DFT results

Cs4Te3S3 (P1) by r2SCAN => r2SCAN-calculated ε_inf 5.25
amorphous Si0.39Y0.36Al0.25OxNy (N/(N+O) = 0.2) by r²SCAN+rVV10 (remark: a learned potential made the glass) => c_v (harmonic, 500 K) 0.718 J/(g K), c_v (harmonic, 600 K) 0.754 J/(g K)
Zn4BeS5 (I-4m2) by r²SCAN shifted to the HSE06 gap => photon energy at which the direct absorption coefficient reaches 1 μm⁻¹ 3.80 eV, calculated offset of the absorption onset above the band gap 0.04 eV, photon energy at which the direct absorption coefficient reaches 10 μm⁻¹ 4.67 eV, direct absorption coefficient at 589 nm 0.00 per μm, maximum theoretical PV efficiency for a 0.5-micrometer-thick absorber (direct absorption only) 0.3 %
AgSbSO2F6 (P21/c) by r2SCAN => calculated minimum vertical band gap in the presence of SOC 2.55 eV
Ir2ZnB2 (I4/mmm) by r2SCAN => plasma frequency ω_p 2.9 eV, root-mean-square Fermi velocity 0.54 ×10⁶ m/s, ω_log 19 meV, λ-weighted rms phonon frequency √⟨ω²⟩ 39 meV, electron-phonon coupling constant λ times mean square phonon energy 170 meV², median phonon energy weighted by α²F(ω)/ω 16 meV
Rb2FeBr4 (P-1) by r²SCAN+U+rVV10 shifted to the HSE06 gap => refractive index at 589 nm in a direction 15° from the b axis 1.74, 589 nm refractive index along an indicatrix axis inclined at 44° to a 1.75, RI at 589 nm (26° from the c axis) 1.76
La2OSeF2 (P63/m) by r²SCAN with spin–orbit coupling => VB spin splitting 0.00 meV, valence-band spin-splitting coefficient α 0.00 eV Å, spin splitting of the conduction band 0.00 meV, k-linear conduction-band spin-splitting coefficient 0.00 eV Å
chromatite (CaCrO4), lithium substitutional on calcium (Li_Ca), in the growth that favours it most by r²SCAN with HSE06 band edges (remark: further charges may be stable) => formation energy E_f of the defect with charge +1 for a Fermi level at the top of the valence band 3.40 eV, formation energy E_f of the defect with charge 0 for a Fermi level at the top of the valence band 2.67 eV, formation energy E_f of the defect with charge -1 for a Fermi level at the top of the valence band 3.91 eV
rutile TiO2 (P42/mnm), Ti vacancy by HSE06 (remark: sensitive to the host's soft mode) => magnetic moment (q = -4) 0 μB
PtSbAs (P21/c), (110) slab, 8.8 Å film by BEEF-vdW => calculated bandgap 0.00 eV
AgCuGa2Se4 (I-4) by r2SCAN => valence band edge slope dE_v/dT at room temperature with fixed lattice parameters -0.04 meV/K, zero-point renormalization of the valence band maximum at fixed lattice parameters 12 meV, fixed-lattice ΔE_VBM(300 K) -3 meV
FeRh4Al3 (P4/mmm) by r2SCAN => minimum iron–rhodium bond distance d_min 2.58 angstrom, minimum rhodium–aluminum bond distance d_min 2.58 angstrom
Ho3Pt4Al7 (C2/m) by r²SCAN, from the optical spectrum => plasma frequency of the Drude term 3.71 eV
K3HgNi2F9 (P-3m1) by HSE06 => calculated bandgap 4.52 eV
Ag3IO6 (C2/m) by r²SCAN shifted to the HSE06 gap => calculated offset of the absorption onset above the band gap 0.06 eV, photon energy at which the direct absorption coefficient reaches 10 μm⁻¹ 0.97 eV, direct absorption coefficient at 589 nm 44 per μm, maximum theoretical PV efficiency for a 0.5-micrometer-thick absorber (direct absorption only) 28.4 %
Be2PoTe (I-42d) by HSE06 => calculated min. direct gap 2.39 eV
Hf2GaN (P63/mmc) by PET-OMat-S (machine-learned potential) => cell volume per atom 15.6 Å³/atom
Ti3WMo2B4 (Amm2), (102) slab by r2SCAN => surface energy per unit area 3.26 J/m^2
W3VSe4Te4 (Pmm2) by r²SCAN+rVV10 => lowest Γ-point phonon frequency excluding acoustic modes (imaginary reported as negative) 20.88 cm^-1
Nb2Pt (I4/mcm), -0.8% biaxial strain in the (001) plane by r2SCAN => calculated bandgap 0.00 eV; vs experimental value: unstrained Nb2Pt (P42/mnm): band gap = 0 eV (a metal, no gap)
CsBi3Se5 (Pnma) by r²SCAN+rVV10 => DOS-weighted average of E − E_VBM over occupied Se 4p states -1.85 eV
ZrICl (C2/m), 2D sheet, 1 layer by r²SCAN+D3(BJ) => calculated bandgap 0.81 eV
LaFeCoP2 (I-4m2) by r2SCAN => electric field gradient V_zz at La -4.68 ×10²¹ V/m², La-site field-gradient asymmetry parameter 0.00, modulus of the lanthanum nuclear quadrupole coupling e²Qq/h 23.3 MHz, highest ν_NQR(La) 5.00 MHz, electric field gradient V_zz at Fe -1.81 ×10²¹ V/m², Fe-site field-gradient asymmetry parameter 0.00
cubic ZrO2(111) grown on InSb(111)A by r²SCAN+rVV10 => ideal work of separation (W_sep) 0.36 J/m^2, shortest interatomic distance across the interface 2.69 angstrom